Simulation summary

WOI2 (P-1)
functional: r2SCAN+rVV10
density: 5.81 g/cc
E_hull (compound itself excluded from the hull): 53 meV/atom
cohesion energy: 4.41 eV/atom
DOS at the Fermi level: 0.11 per eV per atom

Ca2ZnSn (Amm2)
functional: r²SCAN
density of states at the Fermi energy including spin-orbit interaction: 0.50 per eV per atom

TaBa2O5 (Pnma, no. 62)
functional: r²SCAN
valence band effective density of states N_v at 300 K: 1.8e+20 cm^-3
spacing between the uppermost valence band and the next one of like spin: 0.00 eV
absolute energy difference between the majority- and minority-spin VBMs: 0.14 eV

InSiO3 (P-31m, no. 162)
functional: PBEsol, with HSE06's band energies
electron mobility weighted by the density-of-states effective mass to the power 3/2: 36 cm2/V·s
c-axis electron mobility: 210 cm2/V·s

La4Ba3O9 (R3, no. 146)
functional: r2SCAN with the gap of HSE06, with independent particles
highest principal refractive index n_max (532 nm): 1.99

Mg2SO (Cmmm)
functional: PBEsol
E_f: -1.95 eV/atom

BiSrO3 (C2/m, no. 12), electrons as charge carriers
functional: r2SCAN+SOC
remark: The undoped crystal's own electrons and holes change the coefficient by 10 μV/K or more up to 10¹⁸ per cm³ at 600 K and up to 10¹⁹ at 900 K, and the second set's often at heavier doping and lower temperature too. Those values hang on the gap, and on giving electrons and holes the same relaxation time. r2SCAN usually makes a gap too narrow. HSE06 gives these bands a gap of 0.97 eV
Seebeck coefficient at 600 K and a carrier concentration of 1e+18 cm⁻³: -411 μV K⁻¹
Seebeck coefficient at 600 K and a carrier concentration of 1e+19 cm⁻³: -297 μV K⁻¹
Seebeck coefficient at 600 K and a carrier concentration of 1e+20 cm⁻³: -140 μV K⁻¹
Seebeck coefficient at 600 K and a carrier concentration of 1e+21 cm⁻³: -61 μV K⁻¹

Al2Au2MgLa (P-3m1, no. 164)
functional: r²SCAN
⟨q_Bader⟩(La): 1.59 e
⟨q_Bader⟩(Mg): 1.60 e
⟨q_Bader⟩(Au): -2.78 e
⟨q_Bader⟩(Al): 1.19 e

B-V2O5 (C2/c), (100) surface, ending in O over V, from the bulk band edges
functional: HSE06
surface EA: 7.08 eV
experimental value: V2O5 (Pmmn): surface electron affinity 6.46 eV

AgNa3F3Br (Pm-3m, no. 221)
functional: PBEsol
incompressibility: 38 GPa

Ba2InGa3 (Fmmm)
functional: r²SCAN
occupation n_5p per Ba atom: 6.0
centre of gravity of the occupied Ba 5p states with respect to the Fermi energy: -13.78 eV
occupation n_5s per In atom: 1.2
centre of gravity of the occupied In 5s states with respect to the Fermi energy: -5.53 eV
occupation n_5p per In atom: 2.5
centre of gravity of the occupied In 5p states with respect to the Fermi energy: -1.90 eV

MnGaAlSe4 (I-4), at 300 K
functional: r2SCAN+rVV10
phonon thermal conductivity (κ_ph): 6.6 W/(m·K)
k_L (no isotope scattering): 6.7 W/(m·K)
lattice thermal conductivity κ_L for 100 nm grains: 3.5 W/(m·K)
phonon thermal diffusivity: 4.2 mm²/s
volumetric heat capacity at constant volume: 1.56 MJ/(m³ K)
heat-capacity-weighted anharmonic phonon linewidth as a percentage of frequency: 0.91

La4FeAl (P-1)
functional: r²SCAN
average Bader volume per La atom: 29.8 Å³
average Bader volume per Fe atom: 23.7 Å³
average Bader volume per Al atom: 37.3 Å³

stannite Ag2CdGeSe4 (I-42m)
functional: r²SCAN
modulus of rigidity: 14 GPa
modulus of elasticity in tension: 39 GPa

Ag5SbS4Cl2 (Amm2)
functional: r²SCAN
electron effective mass along b: 0.22 m₀
effective electron mass in the a direction: 0.31 m₀
electron effective mass along [001]: 0.32 m₀

chalcopyrite zinc tin antimonide, +3.6% (001) biaxial strain, out-of-plane dimension fixed
functional: r²SCAN
lowest Γ-point phonon frequency excluding acoustic modes (imaginary reported as negative): 54.05 cm⁻¹

V12ZnGa3 (Pmmm)
functional: r²SCAN
plasma frequency: 2.80 eV
Fermi velocity v_F (rms): 2.01 ×10⁵ m/s
ρλ: 13.9 ×10⁻¹⁶ Ω m²
minimum plasma frequency: 2.74 eV
maximum plasma energy ħω_p: 2.89 eV
ρ_0λ along the best axis: 13.6 ×10⁻¹⁶ Ω m²

Al2PtRhLa(100) (P4/nmm, no. 129), 8.7 Å thick film
functional: r²SCAN
⟨d_NN⟩: 2.573 Å
film thickness t from the outermost nuclear positions: 6.872 Å
shortest nearest-neighbor distance: 2.391 Å

Hf3MnFe8 (R3m)
functional: r²SCAN
average Bader volume per Hf atom: 14.1 Å³
average Bader volume per Mn atom: 13.7 Å³
average Bader volume per Fe atom: 14.0 Å³

V3ZrS3Se5 (Cm), on the lattice of Hf3ZrS3Se5
functional: r2SCAN+D3(BJ)
N(E) within ~0.4 eV of E_F: 0.567 states/eV per atom
electron spin polarization in an energy window around E_F: 69.87 %
largest on-site spin moment: 1.591 Bohr magnetons

GaAu3Ca4 (Pmm2, no. 25)
functional: r²SCAN
density: 6.73 g/cc
E_hull (compound itself excluded from the hull): 25 meV/atom
cohesion energy: 3.43 eV/atom
DOS at the Fermi level: 0.63 per eV per atom

Al3IrY3GeSi (P-6, no. 174)
functional: r²SCAN
imaginary part of the interband dielectric function at 3 eV: 18
imaginary part of the interband dielectric function at 5 eV: 8.9

AlGaInSb3 (Imm2, no. 44), Si_Al defect
functional: r2SCAN+rVV10 with HSE06 band edges
(+/0) CTL above the VBM: 0.94 eV
(+/0) CTL below the CBM: 0.01 eV

Cu3Pt(100) (I4/mmm, no. 139), 3.7 Å thick film
functional: PET-OMat-S (machine-learned potential)
specific surface energy: 1.72 J/m^2

Li3SO4H (P21/m, no. 11)
functional: r2SCAN+rVV10
energy separation between the two highest valence bands: 0.35 eV

Mg5PdIn2 (I4/mmm)
functional: r²SCAN
unscreened Drude ħω_p: 7.19 eV
minimum unscreened plasma energy over polarizations: 6.68 eV
lowest bulk plasmon energy: 12.06 eV
−Re(ε)/Im(ε) at a wavelength of 633 nm: 1.3
total solar absorptance of an opaque surface: 19 %
T_vis of a 10 nm film: 20 %

Sn3Ag4MgBa2 (P-4m2, no. 115)
functional: r²SCAN
E_f: -0.40 eV/atom

PtNiTeO6 (P42nm, no. 102)
functional: r2SCAN+U
occupation n_5p per Te atom: 1.3
occupied Te 5p band centre relative to the VBM: -6.60 eV
occupation n_2p per O atom: 5.0
occupied O 2p band centre relative to the VBM: -3.89 eV

amorphous Sn41Zn34Ga25 oxide
functional: r2SCAN+rVV10
remark: a learned potential made the glass
harmonic vibrational heat capacity per unit mass at 500 K: 0.502 kJ/(kg K)
harmonic vibrational heat capacity per unit mass at 600 K: 0.519 kJ/(kg K)

C10H14N2O2S (P-1, no. 2)
functional: r2SCAN+SOC
magnitude of the valence-band spin splitting: 0.00 meV
VB spin-splitting coefficient α: 0.00 eV Å
magnitude of the conduction-band spin splitting: 0.00 meV
CB spin-splitting coefficient α: 0.00 eV Å

ScMoMn4 (F-43m)
functional: r²SCAN
real part ε_1 of the complex permittivity for 633 nm light: 5.4
imaginary permittivity ε″ at 633 nm: 26

In2Y4O (I4/mmm, no. 139)
functional: r²SCAN
E_f: -1.30 eV/atom